Within r2SCAN, D022 Al3V is found to have a zero-point lattice expansion ΔV/V of 0.67 % of volume, a volume V at T = 300 K of 14.61 Å³ per atom, a ρ(300 K) of 3.75 g/cm³, a bulk modulus K0 in the static approximation of 132 GPa, a 0 K bulk modulus of 129 GPa and a 300 K bulk modulus of 127 GPa. Within r2SCAN, L12 Pt3Ni (space group Pm-3m) is found to have a zero-point lattice expansion ΔV/V of 0.32 % of volume, a volume V at T = 300 K of 14.43 Å³ per atom, a ρ(300 K) of 18.52 g/cm³, a bulk modulus K0 in the static approximation of 251 GPa, a 0 K bulk modulus of 247 GPa and a 300 K bulk modulus of 238 GPa.